Computed values

Task: estimate the DFT-PBEsol result for Cu5ZnSe in P4/mmm.
Answer: volume of the conventional unit cell (7 atoms) 93.59 Å³ and volume per atom 13.37 Å³

Q: What does r²SCAN+rVV10 give for GeSO4 in Pnma, no. 62?
A: The volume of the conventional unit cell is 315.1 Å³ and the number of atoms in the cell is 24.

Q: What does r²SCAN+rVV10 give for C18H15AgN4O4 in P-1, no. 2?
A: The volume of the conventional unit cell is 401.1 Å³ and the number of atoms in the cell is 42.

Task: estimate the DFT (r2SCAN) result for SrMnSbF in P4/nmm.
Answer: volume of the conventional unit cell 176.9 Å³ and number of atoms in the cell 8

Q: What does PET-MAD-S 1.6 (machine-learned potential) give for TiAlLaO5 in C2/c, no. 15?
A: The volume of the conventional unit cell is 401.8 Å³, the number of atoms in the cell is 32 and the volume per atom is 12.55 Å³.

Q: What does DFT (LDA) give for Zr10Au3Al3 in Fmm2?
A: The volume of the conventional unit cell (Z = 4) is 1242 Å³.

Q: What does r²SCAN+rVV10 give for Co2TaAs3 in P-6m2, no. 187?
A: The volume of the conventional unit cell (Z = 1) is 91.14 Å³ and the volume per atom is 15.19 Å³.

Q: What does PET-OMat-S (machine-learned potential) give for wurtzite CdSe?
A: The volume of the conventional unit cell (4 atoms) is 119.6 Å³.

Task: estimate the DFT-PBE result for A15 PtMo3 in Pm-3n, no. 223.
Answer: volume of the conventional unit cell (Z = 2) 125.4 Å³

Task: estimate the PET-OMat-S (machine-learned potential) result for Li4Ru3NiO8 in R-3m.
Answer: volume of the conventional unit cell (hexagonal axes, 48 atoms) 446.0 Å³ and volume per atom 9.291 Å³

Task: estimate the DFT (r2SCAN) result for Sc5LuSe4Te4 in P-1, no. 2.
Answer: volume of the conventional unit cell 373.0 Å³ and number of atoms in the cell 14

Q: What does r²SCAN+D4 give for Au3Rb2KCs3Cl3 in Cm, no. 8?
A: The volume of the conventional unit cell (Z = 2) is 973.1 Å³.

Task: estimate the DFT-PBEsol result for InKH2 in Cmcm, no. 63 (remark: doubtful: two programs disagree under PBEsol).
Answer: volume of the conventional unit cell 334.9 Å³ and number of atoms in the cell 16

Task: estimate the DFT (r2SCAN) result for Ba2AgAu3Ga4 in P-4m2.
Answer: volume of the conventional unit cell (10 atoms) 228.9 Å³ and volume per atom 22.89 Å³

Q: What does SevenNet-0 (machine-learned potential) give for YNaRb2Cl6 in Fm-3m, no. 225?
A: The volume of the conventional unit cell (40 atoms) is 1260 Å³.

Task: estimate the DFT-PBEsol result for Ag4SeSO8 in F222, no. 22.
Answer: volume of the conventional unit cell 783.4 Å³ and number of formula units Z 4

Task: estimate the Stillinger-Weber (force field) result for ZnCdS2 in Cm, no. 8.
Answer: volume of the conventional unit cell 355.0 Å³, number of formula units Z 4 and volume per atom 22.19 Å³

Task: estimate the PET-MAD-S 1.6 (machine-learned potential) result for WGe2SiO8 in Immm, no. 71.
Answer: volume of the conventional unit cell 227.6 Å³ and number of formula units Z 2

Q: What does DFT (r2SCAN) give for OsGe32Si31 in P-43m, no. 215?
A: The volume of the conventional unit cell (64 atoms) is 1364 Å³.

Q: What does SevenNet-l3i5 (machine-learned potential) give for PtNiFe4Co6 in Fmm2, no. 42?
A: The volume of the conventional unit cell (48 atoms) is 549.3 Å³.

Q: What does DFT (r2SCAN) give for Li3SeH in Pm-3m (remark: doubtful)?
A: The volume of the conventional unit cell (5 atoms) is 60.24 Å³.

Q: What does r²SCAN+rVV10 give for hcp Fe in P63/mmc, no. 194?
A: The volume of the conventional unit cell is 19.62 Å³ and the number of atoms in the cell is 2.

Task: estimate the r²SCAN+rVV10 result for Cs4Pr3BiS8 in R-3m.
Answer: volume of the conventional unit cell (hexagonal axes) 1493 Å³, number of formula units Z 3 and volume per atom 31.10 Å³

Task: estimate the r²SCAN+rVV10 result for TlCrCl3 in C2/c.
Answer: volume of the conventional unit cell (Z = 4) 497.4 Å³